LiUCl6 (C2) | r²SCAN+rVV10 | magnitude of the U spin magnetic moment with spin-orbit coupling 1.00 Bohr magnetons | spin contribution to the total magnetic moment with SOC 0.93 μB per formula unit
Bi2NiTeO8 (Cmmm, no. 65) | r²SCAN+U | magnitude of the Ni spin magnetic moment with spin-orbit coupling 1.69 Bohr magnetons
Tl2Ni(H2P2O7)2·2H2O (P-1, no. 2) | r²SCAN+U+rVV10 | magnitude of the Ni spin magnetic moment with spin-orbit coupling 1.74 Bohr magnetons | spin contribution to the total magnetic moment with SOC 2.00 μB per formula unit
La3AlSn (C2/m, no. 12) | r2SCAN | magnitude of the La spin magnetic moment with spin-orbit coupling 0.15 Bohr magnetons | spin contribution to the total magnetic moment with SOC 1.16 μB per formula unit
NiRh4Ir2Pt2 (C2/m) | r2SCAN | magnitude of the Ni spin magnetic moment with spin-orbit coupling 0.85 Bohr magnetons | magnitude of the Rh spin magnetic moment with spin-orbit coupling 0.19 Bohr magnetons
Hf3Mn2Fe7 (R-3m) | r2SCAN | magnitude of the Mn spin magnetic moment with spin-orbit coupling 3.08 Bohr magnetons | magnitude of the Fe spin magnetic moment with spin-orbit coupling 2.39 Bohr magnetons
SrAgPuCl6 (P-31c, no. 163) | r²SCAN+U | magnitude of the Pu spin magnetic moment with spin-orbit coupling 4.56 Bohr magnetons | spin contribution to the total magnetic moment with SOC 4.86 μB per formula unit
La3PuO6Cl3 (P21, no. 4) | r²SCAN+U | magnitude of the Pu spin magnetic moment with spin-orbit coupling 1.95 Bohr magnetons | magnitude of the O spin magnetic moment with spin-orbit coupling 0.08 Bohr magnetons | spin contribution to the total magnetic moment with SOC 1.89 μB per formula unit